Crystal & Symmetry & Functional & Result \\
\hline
perovskite strontium chromite & - & r²SCAN & cell volume 55.35 Å³; number of atoms in the cell 5 \\
AgInTe₂O₈ & C2/m & SevenNet-0 (machine-learned potential) & cell volume (Z = 2) 410.7 Å³ \\
K₂SCl₆ & Fm3̄m & r²SCAN & cell volume 919.5 Å³; number of atoms in the cell 36 \\
O'3-sodium nickel oxide & C2/m & PBE+D3 & cell volume 79.20 Å³; number of formula units Z 2 \\
Fe₃Ga₅O₁₂ & R3 & r²SCAN & cell volume (hexagonal axes, Z = 3) 588.6 Å³ \\
Ba₂TlInSb₂ & Cm & rev-vdW-DF2 & cell volume (Z = 4) 941.1 Å³ \\
ScInN₂ & P4/mmm & PBEsol & cell volume 47.68 Å³; number of formula units Z 1 \\
CaMgSeS & Amm2 & HSE06 & cell volume (16 atoms) 383.3 Å³ \\